DFT results

Calculations on tetragonal intermetallic ZrPt8 (I4/mmm, #139) with HSE03 yield a cell volume V of 280.8 Å³ and a number of atoms in the cell of 18.
With GGA-PBEsol, we obtain for monoclinic Sc3Al2GaN6 (scandium aluminum gallium nitride) (C2/m, #12) a volume of the conventional unit cell of 242.0 Å³ and a number of atoms in the cell of 24.
Calculations on Cu2InAlTe2Se2 (P1) with DFT-LDA yield a cell volume V of 198.9 Å³ and a number of formula units Z of 1.
With GGA-PBEsol, we obtain for rhombohedral ordered ZnS0.6Se0.4 (R3m, #160) a cell volume (hexagonal axes) of 613.0 Å³, a number of atoms in the cell of 30 and a volume per atom of 20.43 Å³.
With GGA-PBE, we obtain for orthorhombic Sr2YO6As (Cmc2_1, #36) a unit cell volume of 649.6 Å³ and a number of atoms in the cell of 40.
With r2SCAN meta-GGA, we obtain for Zr2VAl3 (R-3m) a conventional cell volume (hexagonal axes) of 321.8 Å³, a number of formula units Z of 3 and a volume per atom of 17.88 Å³.
Calculations on triclinic Ir8Te9S3 (P1, #1) with GGA-PBEsol yield a cell volume of 414.5 Å³, a number of formula units Z of 1 and a volume per atom of 20.72 Å³.
Calculations on monoclinic SrCa2Mg3O6 (strontium calcium magnesium oxide) (C2/m, #12) with HSE06 hybrid DFT yield a unit cell volume of 294.3 Å³ and a number of formula units Z of 2.
With r2SCAN meta-GGA, we obtain for ZrW2B4 (Immm) a volume of the unit cell of 143.4 Å³ and a number of atoms in the cell of 14.
With r²SCAN+D4, we obtain for PtI2 (C2/m) a volume of the conventional unit cell of 208.8 Å³ and a number of atoms in the cell of 6.
With HSE06 hybrid DFT, we obtain for monoclinic intermetallic IrRhAl4 (C2/m, #12) a cell volume V of 166.8 Å³, a number of formula units Z of 2 and a volume per atom of 13.90 Å³.
Calculations on monoclinic ordered Sn0.75Ge0.25O2 (P2, #3) with GGA-PBE yield a unit cell volume of 142.3 Å³ and a number of atoms in the cell of 12.
With DFT-LDA, we obtain for tetragonal intermetallic V4CrMn (P4/mmm, #123) a conventional cell volume of 70.61 Å³ and a number of atoms in the cell of 6.
Calculations on hexagonal ScZr2Ge6 (scandium zirconium germanide) (P6/mmm, #191) with r2SCAN meta-GGA yield a volume of the conventional unit cell of 171.4 Å³ and a number of formula units Z of 1.
Calculations on orthorhombic intermetallic ZrPtPdZn (Imm2, #44) with GGA-PBEsol yield a conventional cell volume (8 atoms) of 128.6 Å³.
Calculations on trigonal SiSe2 (P-3m1, #164) with PET-MAD-S 1.6+D3(BJ) (machine-learned potential) yield a volume of the unit cell of 64.00 Å³ and a number of formula units Z of 1.
With r²SCAN+D4, we obtain for ThAsI (R-3m) a cell volume (hexagonal axes, Z = 6) of 654.5 Å³ and a volume per atom of 36.36 Å³.
Calculations on tetragonal WNb2Si2 (tungsten niobium silicide) (P4/mbm, #127) with HSE06 hybrid DFT yield a unit cell volume (Z = 2) of 151.3 Å³.
Calculations on tetragonal Mg5CdAs (magnesium cadmium arsenide) (P4/mmm, #123) with r²SCAN+rVV10 yield a unit cell volume (Z = 1) of 151.9 Å³.
Calculations on tetragonal La4Y4BiSb3 (lanthanum yttrium bismuth antimonide) (I4mm, #107) with r²SCAN+D3(BJ)+SOC yield a volume of the unit cell (24 atoms) of 748.6 Å³ and a volume per atom of 31.19 Å³.
Calculations on rhombohedral TlSbO3 (R-3, #148) with PET-OMAD-S (machine-learned potential) yield a volume of the conventional unit cell (hexagonal axes, Z = 6) of 538.6 Å³.
With HSE06 hybrid DFT, we obtain for tetragonal CdSnZn2Te4 (cadmium tin zinc telluride) (I-4, #82) a unit cell volume (Z = 2) of 550.5 Å³.
Calculations on monoclinic LuCuS2 (lutetium copper sulfide) (P2/m, #10) with r2SCAN meta-GGA yield a unit-cell volume (8 atoms) of 156.0 Å³ and a volume per atom of 19.50 Å³.
Calculations on rhombohedral CuFeO2 (copper iron oxide) (R-3, #148) with r²SCAN+U yield a volume of the conventional unit cell (hexagonal axes) of 2210 Å³, a number of atoms in the cell of 144 and a volume per atom of 15.35 Å³.